First-principles data

Pb₂NbO₂(SeO₃)₂Cl (P2₁, no. 4) / r2SCAN / mean Bader basin volume (Pb): 23.1 Å³ / mean Bader basin volume (Nb): 9.4 Å³ / mean Bader basin volume (Se): 15.2 Å³ / mean Bader basin volume (Cl): 31.1 Å³ / mean Bader basin volume (O): 14.7 Å³
EuB₂S₄ (P2₁/c, no. 14) / HSE06 / calculated band gap: 2.9 eV
YPt₃ (111) (Pm-3m)/SiO₂ (101) (I-42d) / r²SCAN+rVV10 (remark: this method failed a lab check: work of separation) / work of separation: 1.25 J/m²
Mo5Ge3C (P63/mcm) / r2SCAN / permittivity at 633 nm (ε2): 21
La₂AgAl₄Ge₃ (P-4m2, no. 115) / r2SCAN / states at the Fermi level: 0.39 per eV per atom
Na₂PHS₄ (Pmn2₁, no. 31) / r²SCAN+rVV10 / mean electron effective mass: 0.82 m_e
amorphous Y₀.₉Al₀.₁O₁.₅–InGaAs₂ interface / r²SCAN with hybrid band edges (remark: a learned potential made the glass; this method failed its lab check) / electron barrier: 2.742 eV / hole barrier: 2.581 eV
Ca₅(PO₄)₃ (P6₃/m, no. 176) / r2SCAN / daylight through a 10 nm film: 97 % / width of hyperbolic range: 0.79 eV / mean interband ε2 from 800 to 2500 nm: 0.00
TiMoHfO9 (P4mm), on the lattice of TiMoIrO9 / r2SCAN / net magnetic moment: 0.3 μB/atom
CdPbSSe (P-6m2, no. 187) / PET-MAD-S 1.6 (machine-learned potential) / lowest optical phonon at the zone centre (negative if imaginary): 27.29 cm⁻¹
ScCo₆Al₅ (001) surface (Cmmm, no. 65), top layer half a plane of ScAl₂, then 3 Co / r2SCAN / outer atoms move out from slab middle (Sc): 0.06 Å / outer atoms move out from slab middle (Al): -0.19 Å
Ta₂VS₆ (Cm, no. 8) / HSE06 / calculated layer band gap: 1.09 eV
Y₂Ge (P-62m, no. 189) / r2SCAN / plasma frequency: 2.01 eV / rms Fermi velocity: 3.55 ×10⁵ m/s / resistivity times mean free path: 45.4 ×10⁻¹⁶ Ω m² / lowest plasma frequency: 1.34 eV / highest plasma frequency: 2.92 eV / resistivity times mean free path along best axis: 21.8 ×10⁻¹⁶ Ω m²
amorphous Te-As-Ge (25 at.% As and 24 at.% Ge, balance Te) / r²SCAN+rVV10 (remark: a learned potential made the glass; this method failed its lab check; its conductivities tend to be low) / Allen-Feldman thermal conductivity (600 K): 0.138 W/(m K)
BaAu₂GeS₄ (I222, no. 23) / r²SCAN+rVV10 and r²SCAN / largest harvesting figure: 0.35 GPa
NaTl₂TmF₆ (C2/m, no. 12) / r2SCAN / field gradient Vzz (Na): 0.109 ×10²¹ V/m² / field gradient's asymmetry (Na): 0.47 / quadrupole coupling size (Na): 0.273 MHz / highest NQR line (Na): 0.141 MHz / field gradient Vzz (Tl): -1.92 ×10²¹ V/m² / field gradient's asymmetry (Tl): 0.26
Hf₂WNi (P4/mmm, no. 123) / r2SCAN / resistivity times mean free path along worst axis: 14.2 ×10⁻¹⁶ Ω m²
Sc10Ge3As3 (P-62m) / r2SCAN / unscreened plasma energy of free electrons: 2.04 eV / lowest plasmon: 16.35 eV / sunlight absorbed by an opaque piece: 53 % / daylight through a 10 nm film: 31 % / width of hyperbolic range: 0.00 eV / mean interband ε2 from 800 to 2500 nm: 21
Pt₉AuCu₂ (P4/mmm, no. 123), Au-site Zn, on 1 of 4 sublattice sites / HSE06 / density of states within about 0.4 eV of the Fermi level: 0.599 states/eV per atom
Ce₄AmO₉ (Imm2, no. 44) / r²SCAN+U (remark: One compound that might be among its lowest competing phases, Ce5Am11O24 (structure by analogy, space group P1, with 40 atoms in its primitive cell), went uncalculated, so the energy above the hull may be too low) / energy above hull: 25 meV/atom
Sr₂CdZnO₂S₂ (P3m1, no. 156) / r2SCAN / formation energy: -2.0 eV/atom
C14H18CoN12O8 (P-1) / r²SCAN+rVV10 / electron density of states mass: 9.1 m_e / effective density of conduction states at 300 K: 6.9e+20 per cm³ / distance to the next conduction band of its spin: 0.05 eV / distance to the conduction bottom of the other spin: 0.05 eV / hole density of states mass: 15 m_e / effective density of valence states at 300 K: 1.5e+21 per cm³
Rb₂LiRuCl₆ (P-3m1, no. 164) / r²SCAN+rVV10 / nearest neighbours (Ru–Cl): 2.38 Å / nearest neighbours (Li–Cl): 2.49 Å / nearest neighbours (Rb–Cl): 3.45 Å
ZrS₂ (0001) (P-3m1)/SrS₂ (001) (I4/mcm) interface, lattice match 2 / r²SCAN+rVV10 with HSE06 band edges / valence offset (film less substrate): -0.110 eV / conduction offset (film less substrate): -0.814 eV